Formula	Space group	Case	experiment	Theory	Remark	Average electron effective mass [m0]
LaEu2TaO6	No. 12	-	-	r2SCAN meta-GGA	-	0.75
K2Na2SeS	P4mm	-	-	r2SCAN+rVV10	-	0.30
GaSiO3	No. 162	-	-	BLYP	-	0.35
InGaZnO4	R3m	+1% biaxial strain in the (10-10) plane	unstrained InGaZnO4 (amorphous): electron mass 0.34 m_e	PBEsol+D3	-	0.18
(NH4)2VOF4	Pna21	-	-	r2SCAN+U+rVV10	-	14.00
InGa2Al2P5	No. 160	-	-	r2SCAN meta-GGA	-	0.39
palmierite-type Sr3V2O8	-	-	-	DFT (PBEsol)	-	1.99
Rb4Sm3PuS8	No. 166	-	-	r2SCAN+rVV10	-	9.20
Cs3PmTm2Te6	No. 12	-	-	r2SCAN+rVV10	-	0.46
Co5CrO12	No. 2	-	-	r2SCAN+U+rVV10	-	19.00
K2AlO2F	No. 164	-	-	r2SCAN meta-GGA	-	0.46
Al2GaPAs2	Imm2	+2.25% shear strain between [100] and [001]	-	r2SCAN+D4	doubtful: the differences between the cells may be largely numerical noise or rounding	0.33
RbK3In2Br6	C2/m	-	-	r2SCAN+rVV10	-	0.62
CO2	No. 167	-	-	r2SCAN+rVV10	-	0.70
NaLi2VO4	No. 121	-	-	BLYP	-	2.18
C10H6Cl4GaNSe2	No. 2	-	-	r2SCAN+rVV10	-	5.10